Calculated properties

compound  symmetry  system  method  result
Ta2Ru3Pd3 intermetallic  Pmmm  -  r2SCAN  energy above the ground-state hull 52 meV/atom; cohesive energy (E_coh) 6.21 eV/atom; total density of states (TDOS) at E_F 0.61 per eV per atom; Sommerfeld parameter γ from the bare DOS at E_F 11.52 mJ/(mol K²); density ρ 13.84 g/cm3; heat of formation with spin-orbit effects included -0.324 eV/atom
scandium chromium cobalt carbide (Sc2Cr4Co3C3)  C2/c  -  r2SCAN  energy above the ground-state hull 75 meV/atom; cohesive energy (E_coh) 5.10 eV/atom; total density of states (TDOS) at E_F 0.68 per eV per atom; Sommerfeld parameter γ from the bare DOS at E_F 19.1 mJ/(mol K²); density ρ 6.12 g/cm3
Y(SeO4)F  C2/m  -  r2SCAN  vibrational entropy at 50 K 12.6 J/(mol K); vibrational entropy at 100 K 43.4 J/(mol K); vibrational entropy at 200 K 102.9 J/(mol K); vibrational entropy at 298 K 151.2 J/(mol K); vibrational entropy at 600 K 253.4 J/(mol K); vibrational entropy at 1000 K 337.4 J/(mol K)
barium yttrium zirconium oxide (Ba2YZrO6)  C2/m  -  r2SCAN  energy above the ground-state hull 84 meV/atom; cohesive energy (E_coh) 6.37 eV/atom; total density of states (TDOS) at E_F 0.61 per eV per atom; Sommerfeld parameter γ from the bare DOS at E_F 14.3 mJ/(mol K²); density ρ 5.75 g/cm3
VPt  Pm-3m  on the lattice of TiPt  PBEsol+DMFT  Sommerfeld constant 36.66 mJ/(mol K²)
lutetium zirconium oxide (Lu2ZrO5)  Cmcm  -  r2SCAN  isochoric heat capacity C_V at T = 50 K 27.2 J/(mol K); isochoric heat capacity C_V at T = 100 K 69.6 J/(mol K); isochoric heat capacity C_V at T = 200 K 128.0 J/(mol K); isochoric heat capacity C_V at T = 298 K 157.6 J/(mol K); isochoric heat capacity C_V at T = 600 K 186.4 J/(mol K); isochoric heat capacity C_V at T = 1000 K 194.4 J/(mol K)
iron cobalt aluminum boride (Fe2Co7Al2B8)  I-4m2  -  r2SCAN, harmonic, at constant volume  r²SCAN-calculated harmonic lattice heat capacity C_v at 298 K 348 J/(mol K)
Ru2CuAl3  P4/mmm  -  PBEsol+DMFT  Sommerfeld constant 4.200 mJ/(mol K²)